Computed values

Nb₃Se₅Cl₇ (space group No. 11) / HSE06+D3 / formation energy: -1.12 eV/atom